When ordered Mg0.5Zn1.5Pt (space group P6/mmm) is calculated with PET-OMat-S (machine-learned potential), the lowest optical phonon frequency at Γ (imaginary shown as negative) is 29.52 cm⁻¹.
We ran PBEsol on O8 S2 Sr1 Zn1 (space group P-3m1) and found that its lowest optical phonon frequency at Γ (imaginary shown as negative) is -86.09 cm⁻¹.
When Al1 Cu1 Pd1 Rh1 (space group F-43m) (+3% equibiaxial strain in (111), other strain components zero) is calculated with PBEsol, the lowest optical phonon frequency at Γ (imaginary shown as negative) is 148.6 cm⁻¹.
We ran PBEsol on Al1 P1 S2 Se2 (space group P1) and found that its lowest optical phonon frequency at Γ (imaginary shown as negative) is 69.71 cm⁻¹, its mean clamped-ion dielectric constant is 6.334 and its directionally averaged long-wavelength refractive index is 2.517.
When Rh7 Sn1 (space group Fm-3m) is calculated with GFN1-xTB (tight binding), the lowest optical phonon frequency at Γ (imaginary shown as negative) is 121.3 cm⁻¹.
When Au1 Pd1 Rh1 Zr1 (space group Pmmm) is calculated with SOGGA, the lowest optical phonon frequency at Γ (imaginary shown as negative) is 127.3 cm⁻¹.
When ordered VGe0.25Sn0.75 (space group Amm2) is calculated with PBEsol, the lowest optical phonon frequency at Γ (imaginary shown as negative) is -40.84 cm⁻¹.
We ran HSE03+SOC on ordered Rb2S0.5Se0.5 (space group P4/mmm) (-1% equibiaxial strain in (001)) and found that its lowest optical phonon frequency at Γ (imaginary shown as negative) is 46.81 cm⁻¹.
We ran LDA on γ′-TiNi3 and found that its lowest optical phonon frequency at Γ (imaginary shown as negative) is 215.1 cm⁻¹.
When ordered Cd0.25Hg0.75Te (space group Amm2) is calculated with Stillinger-Weber (force field), the lowest optical phonon frequency at Γ (imaginary shown as negative) is 39.82 cm⁻¹.
Experiment gives O4 Si1 Zn2 (willemite, R-3) a refractive index of 1.69 (at 589 nm, single value). Experiment gives O4 Si1 Zn2 (β) a size of the birefringence of 0.009 (at 589 nm). When O4 Si1 Zn2 (space group I-42m) is calculated with PBEsol, the lowest optical phonon frequency at Γ (imaginary shown as negative) is 138.0 cm⁻¹, the mean clamped-ion dielectric constant is 3.258, the directionally averaged long-wavelength refractive index is 1.805 and the signed birefringence (nε − nω) is -0.007.
We ran r²SCAN+D3(BJ) on Ga2 Mg1 O6 Si1 (space group R3) and found that its lowest optical phonon frequency at Γ (imaginary shown as negative) is 192.7 cm⁻¹, its mean clamped-ion dielectric constant is 3.509, its directionally averaged long-wavelength refractive index is 1.873 and its signed birefringence (nε − nω) is -0.024.
We ran r²SCAN+rVV10 on TiPt2Se5Te (space group P3m1) and found that its lowest optical phonon frequency at Γ (imaginary shown as negative) is 22.78 cm⁻¹.